Calculated properties

Al5 Co2 [P63/mmc]
functional: r²SCAN
bulk modulus B: 139 GPa

Cu2 Yb1 [Imma]
functional: r²SCAN
shear modulus G: 33.2 GPa
E-modulus: 87.2 GPa
Poisson ratio (ν): 0.31
crystal density: 9.57 g/cm³
bulk modulus: 77.2 GPa
universal elastic anisotropy index: 0.23

Fe1 Ir1 Mo1 Pb1 [R3m]
functional: PBEsol+DMFT
maximum PM-phase persistent d-shell moment: 2.512 μB
largest equal-time local magnetic moment of any d shell: 2.739 μB

Cu2MoSe4 [P-42m]
functional: r2SCAN+rVV10
average volume per atom: 23.7 A^3/atom

N3 Nb2 Ti1 [Immm], -1.5% (100) biaxial strain
functional: r²SCAN
a-axis lattice constant: 3.091 Å
unit-cell parameter b: 4.282 Å
c lattice constant: 9.192 Å
crystal density: 7.526 g/cm³
mean nearest-neighbour distance: 2.122 Å
shortest bond length from Nb to its first coordination sphere: 2.149 Å

As1 Cu1 O4 [C2/m]
functional: r2SCAN+rVV10
remark: without LO-TO splitting
highest phonon wavenumber at q = 0 (without LO–TO splitting): 744 cm-1

Mn3Ni2Pt3 [Immm]
functional: r²SCAN
Mn 3d PDOS at EF (states/eV/Mn atom): 0.13
Ni 3d PDOS at EF (states/eV/Ni atom): 0.58
Pt 5d PDOS at EF (states/eV/Pt atom): 0.23

Cu1 P2 [P21/c], T/K = 300
functional: r²SCAN
100 × F_cubic/F_harmonic at classical thermal displacements: 17
percent 4-phonon contribution to τ⁻¹ of heat-carrying phonons: 21
off-diagonal contribution to lattice thermal conductivity in percent: 6

C6H8CoO4 [P2/c]
functional: r2SCAN+rVV10
number of 3d electrons per cobalt atom in filled states: 7.2
centre of gravity of the occupied Co 3d states with respect to the top of the valence band: -1.76 eV
number of 1s electrons per hydrogen atom in filled states: 0.7
centre of gravity of the occupied H 1s states with respect to the top of the valence band: -5.32 eV
number of 2p electrons per carbon atom in filled states: 2.6
centre of gravity of the occupied C 2p states with respect to the top of the valence band: -5.57 eV

Al1 H1 O4 Si1 [P21/c]
functional: HSE06
calculated energy band gap: 8.02 eV

c-Si, Ge on a lattice site paired with Au on a lattice site (Ge_Si–Au_Si)
functional: HSE06
remark: another spin is within 0.1 eV
net magnetic moment of the defect with charge +1: 2 μB
net magnetic moment of the defect with charge 0: 3 μB
net magnetic moment of the defect with charge -1: 0 μB

Cu2 Ru1 Zr1 [P4/mmm]
functional: r2SCAN+SOC
average volume per atom: 14.4 A^3/atom

Ti3O5 [Cmcm]
functional: r²SCAN
enthalpy of formation: -3.23 eV per atom
observed: Ti3O5 (monoclinic, C2/m): formation enthalpy -2458 kJ/mol

Eu1 Ge1 Pt1 [P213]
functional: PBEsol
electronic density of states near the Fermi level (within about 0.4 eV): 2.675 states/eV per atom
spin polarisation in the vicinity of the Fermi level: 89.65 %
largest local magnetic moment (spin contribution): 6.769 μB

Mg1 S1 Se1 Zn1 [P3m1], Si-on-Se substitution (Si_Se)
functional: the study of a defect (r2SCAN, against HSE06's band edges, with one trapped carrier's self-interaction removed)
mid-gap defect formation energy in the most favourable chemical-potential limit: 2.93 eV

Mg2Al [C2/m]
functional: r²SCAN
mean atoms-in-molecules (AIM) basin volume for Mg: 13.9 Å3
mean atoms-in-molecules (AIM) basin volume for Al: 33.1 Å3

Au1 Ba1 Pt1 Sr1 [P3m1]
functional: r²SCAN
principal EFG component Vzz at the Ba site: 11.6 ×10²¹ V/m²
quadrupole asymmetry parameter for barium: 0.00
absolute value of eQV_zz/h at the barium nucleus: 66.0 MHz
highest pure quadrupole resonance frequency of barium: 33.0 MHz
principal EFG component Vzz at the Sr site: 6.85 ×10²¹ V/m²
quadrupole asymmetry parameter for strontium: 0.00

Ag2 Mg1 Se4 [I41/a]
functional: PET-OMAD-S (machine-learned potential)
C44: 14.37 GPa
highest Γ-point phonon frequency of the simulation cell: 249.7 cm-1
isotropic Poisson ratio (VRH): 0.367
polycrystalline P-wave velocity: 3.440 km s⁻¹
isotropic aggregate VS: 1.576 km s⁻¹
θD from the mean sound velocity: 188.6 K

Y3FeZn [C2/m]
functional: r²SCAN
D(EF): 0.73 per eV per atom

Sr4LaMn5O13 [Pm]
functional: r2SCAN+U
Mn–O nearest-neighbor distance: 1.86 Å
La–O nearest-neighbor distance: 2.49 Å
Sr–O nearest-neighbor distance: 2.58 Å

K1 S4 Si1 Yb1 [P21]
functional: r²SCAN
electron DOS effective mass: 12 m_e
effective density of states at the conduction band edge at 300 K: 1e+21 cm⁻³
E(next same-spin CB) − E(lowest CB): 0.03 eV
effective mass of holes: 1.3 m_e
valence-band density-of-states effective mass: 3.6 m_e
hole effective density of states (Nv) at 300 K: 1.7e+20 cm⁻³

B2 Cd1 Cu2 O6 [P21/c]
functional: r²SCAN
bulk modulus B: 91 GPa

C1 Ce2 N2 O2 [P63/mmc]
functional: r²SCAN
distance to the convex hull: 0.0 meV/atom
E_coh per atom: 6.68 eV per atom
crystal density: 5.21 g/cm³

Nb2 O11 Sr6 [P1]
functional: r²SCAN
hole effective mass at 12° from the a axis: 4.4 m_e
hole effective mass at 13° from the normal to the ac plane: 8.8 m_e